Calculated properties

With DFT-r2SCAN, we obtain for CoRu (space group Pmma) (at 300 K) (remark: metallic, and in good metals electrons carry most of the heat; the lattice part leaves out scattering by electrons, so may be too high) a phonon thermal conductivity of 20 W m⁻¹ K⁻¹, an isotopically pure κph of 22 W m⁻¹ K⁻¹, a lattice thermal conductivity κL for 100 nm grains of 15 W m⁻¹ K⁻¹, a lattice contribution to the thermal diffusivity of 6.2 mm²/s, an isochoric volumetric heat capacity of 3.17 MJ/(m³ K) and an anharmonic phonon line width in % of frequency (heat-capacity-weighted average) of 0.54. Calculations on Dy2S3 (space group Pnma) with DFT-r2SCAN yield a formation enthalpy of -2.40 eV atom⁻¹. With DFT-r2SCAN, we obtain for Ga1 Pd3 Sc2 (space group P-3m1) an interband part of Im ε(ω) at a photon energy of 0.5 eV of 91, an interband part of Im ε(ω) at a photon energy of 0.75 eV of 52, an interband part of Im ε(ω) at a photon energy of 1 eV of 33, an interband part of Im ε(ω) at a photon energy of 1.25 eV of 18, an interband part of Im ε(ω) at a photon energy of 1.5 eV of 9.9 and an interband part of Im ε(ω) at a photon energy of 2 eV of 6.0. Calculations on C3 N2 O1 Ti6 (space group C2/m) with DFT-r2SCAN yield a free-carrier plasma frequency of 4.61 eV, an rms band velocity at the Fermi level of 5.01 ×10⁵ m/s, a ρ0λ product of 12.4 ×10⁻¹⁶ Ω m², a min. plasma freq. of 4.01 eV, a maximum plasma energy ħω_p of 5.37 eV and a product of bulk resistivity and mean free path (ρ0λ) along the optimal axis of 9.60 ×10⁻¹⁶ Ω m². With DFT-r2SCAN, we obtain for Ga4 Ir1 Y1 (space group Pmma) a ratio of absorption cross-section to particle volume for a small sphere suspended in water at wavelengths of 400 to 700 nm of 10 μm²/μm³ and a ratio of absorption cross-section to particle volume for a small sphere suspended in water at wavelengths of 700 to 1350 nm of 2.8 μm²/μm³. With DFT-r2SCAN, we obtain for C1 O1 S1 (space group R3m) (remark: signs depend on the cell's orientation) a nonlinear optical coefficient d31 of 0.63 pm/V, a nonlinear optical coefficient d22 of 0.54 pm/V and a nonlinear optical coefficient d33 of -0.34 pm/V. Calculations on the junction between AlSb0.625As0.375 and CdS0.5Se0.4375Te0.0625 grown on InP(110) with HSE06 + SOC yield a valence-band edge of AlSb0.625As0.375 above that of CdS0.5Se0.4375Te0.0625 of 1.202 eV, a computed Eg(AlAs0.375Sb0.625) of 1.280 eV and a computed Eg(CdS0.5Se0.4375Te0.0625) of 1.555 eV. Calculations on the interface between Mo8P5 and AlN(10-10) with DFT-r2SCAN yield an interfacial energy γ of 2.20 J/m^2.